Computed values

1. TiNbCu4 (Immm): DFT-r2SCAN unit cell volume 158.8 Å³, number of formula units Z 2
2. LaGa₆Si (P4/mmm, no. 123): PET-MAD-S 1.6 (machine-learned potential) cell volume 156.1 Å³, number of atoms in the cell 8
3. PbCd₂₄Be₇O₃₂ (Cm, no. 8): DFT-HSE06 unit cell volume 1741 Å³, number of atoms in the cell 128
4. MgIn₂O₄ (P2₁/m, no. 11): DFT-PBEsol volume of the unit cell 187.5 Å³, number of formula units Z 2
5. cubic Mg₂Si: vdW-DF-cx unit cell volume (Z = 4) 256.1 Å³
6. MnRu₃Si₄ (P1, no. 1): DFT-r2SCAN volume of the unit cell 207.2 Å³, number of atoms in the cell 16
7. CeCrN₂ (Pnma, no. 62): DFT-PBEsol cell volume (16 atoms) 184.6 Å³
8. InSbTe₃ (P2₁/m, no. 11): DFT-r2SCAN unit cell volume (Z = 2) 348.5 Å³
9. InGa₂BAs₃P (Cm, no. 8): DFT-HSE06 unit cell volume 336.4 Å³, number of atoms in the cell 16
10. CaLuC₄ (C2/m, no. 12): DFT-r2SCAN unit cell volume (Z = 4) 337.2 Å³, volume per atom 14.05 Å³
11. Th₄CmO₁₀ (I4/mmm, no. 139): DFT-r2SCAN cell volume (30 atoms) 430.8 Å³
12. η-AuSn4 (Ccce): OFR2 cell volume V (20 atoms) 498.3 Å³
13. Ba2Fe2OSe2Br2 (I4/mmm): DFT-PBEsol unit cell volume 399.3 Å³, number of formula units Z 2
14. Ca8Co (Fm-3m): DFT-HSE06 unit cell volume (36 atoms) 1403 Å³
15. As₂OS₂ (C2/m, no. 12): rev-vdW-DF2 conventional cell volume (Z = 4) 379.0 Å³
16. NaBa₂O (Cmme, no. 67): DFT-r2SCAN unit cell volume 726.6 Å³, number of atoms in the cell 16
17. YPt7Sb2 (I4/mmm): DFT-r2SCAN cell volume (Z = 2) 370.2 Å³, volume per atom 18.51 Å³
18. YNi₂Ga₂C (P4/mmm, no. 123): HISS cell volume V 81.09 Å³, number of formula units Z 1
19. Cu2GaScTe4 (I-4): DFT-PBEsol cell volume (Z = 2) 450.0 Å³
20. ZnAl₂S₄ (R3̄m, no. 166): DFT (LDA) cell volume (hexagonal axes) 402.6 Å³, number of atoms in the cell 21
21. HfTiO₄ (I4̄m2, no. 119): DFT-r2SCAN volume of the unit cell 152.4 Å³, number of atoms in the cell 12, volume per atom 12.70 Å³
22. B2 UAs: DFT-PBEsol cell volume V (Z = 1) 41.00 Å³, volume per atom 20.50 Å³
23. Mg₂Y₂LuIn (P3̄m1, no. 164): WC unit cell volume (Z = 1) 152.6 Å³, volume per atom 25.44 Å³
24. K₃Na₃Sb₂O₈ (P2, no. 3): MACE-MPA-0+D3(BJ) (machine-learned potential) volume of the conventional unit cell 236.9 Å³, number of atoms in the cell 16
25. Zr₃TiZn₂ (Cmmm, no. 65): DFT-r2SCAN volume of the conventional unit cell 230.5 Å³, number of formula units Z 2, volume per atom 19.21 Å³
26. Ac₄Se₃STe₂ (Cm, no. 8): DFT-r2SCAN volume of the conventional unit cell 710.3 Å³, number of formula units Z 2
27. orthorhombic BaI₂: HSEsol conventional cell volume (Z = 4) 491.0 Å³
28. tetragonal ZnF₂: PBE+U cell volume (Z = 2) 69.66 Å³
29. Na₄BaAs₂ (R3̄m, no. 166): B3PW91 unit cell volume (hexagonal axes, 21 atoms) 573.9 Å³
30. NdCuGa₃ (I4mm, no. 107): rMS-RPBEl unit cell volume 186.7 Å³, number of formula units Z 2
31. Mn₂Pd₃Au₆ (C2/m, no. 12): DFT-r2SCAN unit cell volume 359.0 Å³, number of atoms in the cell 22
32. LaPd (P2₁/m, no. 11): DFT-r2SCAN unit cell volume 102.5 Å³, number of atoms in the cell 4, volume per atom 25.63 Å³